First-principles data

Formula  Space group  Theory  Remark  Result
Nb3Co3Ge2Si  P-62m, no. 189  r²SCAN  another spin order may be lower  magnetic moment 2.41 μB/formula unit
Cr2Ru3Ir3  Fmmm  GGA-PBEsol  another spin order may be lower  magnetic moment 1.27 μB per formula unit
bonattite (CuSO4·3H2O)  -  r²SCAN  -  net moment 1.00 μB/formula unit
MnCoRhSn  Pmmm, no. 47  GGA-PBEsol  another spin order may be lower  magnetic moment per formula unit 4.82 μB
NaPtGe  Pnma, no. 62  r²SCAN  -  total spin moment per formula unit 0.00 μB
Co4MgGe  P-6m2, no. 187  GGA-PBE  doubtful; another spin order may be lower  magnetic moment per formula unit 3.9 μB
NiCoTe3  Cmc21, no. 36  r2SCAN+rVV10  the magnetic order is undecided  magnetic moment per formula unit 1.06 μB
Y4Cu3Al5  P2/m  r²SCAN  -  net magnetic moment 0.00 μB per formula unit
Cs2NpV3F12  R-3m, no. 166  r2SCAN+U  -  net moment per formula unit 12.00 μB
BaEu2CoO5  Immm, no. 71  r2SCAN+U  -  net magnetic moment per f.u. 15.00 μB
Cs2LuGaO4  I-4, no. 82  r2SCANh  -  net magnetic moment per f.u. 0.00 μB
FeV4O12  P1  r2SCAN+U  -  total spin moment 0.00 μB per formula unit
CaMg2Al20  Cmcm, no. 63  r²SCAN  -  net magnetic moment 0.00 μB per formula unit
NiP  Cmcm  r²SCAN  -  net magnetic moment per f.u. 0.00 μB
LaMoN3  Pna21  r²SCAN  -  magnetic moment 0.00 μB/formula unit
SrZnTe2  P-421m, no. 113  r²SCAN  -  magnetic moment per formula unit 0.00 μB
CsLiUCl6  P312  r2SCAN+U  -  total spin moment 2.00 μB per formula unit
TlLu5S8  C2/m  r²SCAN  -  net magnetic moment per f.u. 0.00 μB
Mg3Al4N6  P-3m1, no. 164  r²SCAN  -  net moment per formula unit 0.00 μB
Cr3Ir7  C2/m  GGA-PBEsol  other calculations of this phase find no net moment  total magnetic moment per formula unit 3.27 μB
PtTiO4  Pnma, no. 62  r²SCAN  -  net magnetic moment 0.00 μB/formula unit
Ti2Ru  P-3m1, no. 164  PBEsol+SOC  another spin order may be lower  net magnetic moment per f.u. 0.86 μB
CuAsO4  C2/c  r²SCAN  -  total magnetic moment per formula unit 0.00 μB
NaBe2BO3F2  P63, no. 173  r²SCAN  -  magnetic moment 0.00 μB per formula unit